Simulation summary

Compound & Space group & Case & Functional & Result \\
\hline
monoclinic Mg$_{8}$NiAg$_{2}$ & C2/m & - & r2SCAN meta-GGA & Ni 3d projected DOS at the Fermi level (states/eV per Ni atom) 0.51; Ag 4d projected DOS at the Fermi level (states/eV per Ag atom) 0.020 \\
tetragonal LaMnSiN & P4/nmm & - & r2SCAN meta-GGA & d$_{NN}$(Si–N) 1.77 Å; d$_{NN}$(Mn–Si) 2.42 Å; d$_{NN}$(La–N) 2.48 Å \\
SnGe2Si & I-42d & electrons & HSE06 + spin-orbit coupling & maximum power factor divided by relaxation time at 300 K 22 ×10¹⁰ W/(m K² s); maximum power factor divided by relaxation time at 600 K 71 ×10¹⁰ W/(m K² s); maximum power factor divided by relaxation time at 900 K 130 ×10¹⁰ W/(m K² s) \\
TaMo2 & I4/mmm & (101) surface & r²SCAN+rVV10 & vacuum work function 3.95 eV \\